cubic Na3Sb, under uniaxial strain of +1% in the [001] direction by HSE06 hybrid DFT → calculated bandgap 1.08 eV; vs measured: unstrained Na3Sb (α, P63/mmc): band gap 1.1 eV
Al2Ca2Se5 (space group Ima2) by r2SCAN0 → calculated bandgap 2.42 eV
Pd5Ir (space group P-6m2), (11-20) slab, 6.8 Å thick by r2SCAN meta-GGA → calculated bandgap 0.00 eV
Ga2Al2ScN5 (space group I-4m2), +1% (001) biaxial strain, out-of-plane dimension fixed by LAK → calculated bandgap 3.28 eV
RbGaSbH (space group P3m1), (11-20) surface, 4.4 Å film by HISS → calculated bandgap 1.90 eV
Sr3Cs2Br8 (space group C2/m) by r2SCAN+rVV10 → calculated bandgap 5.02 eV
Ga20Sr9O34Cl10 (space group P-3) by r2SCANh → calculated bandgap 3.63 eV
Tl2PuSbSe4 (space group P2/m) by HSE06 hybrid DFT → calculated bandgap 1.06 eV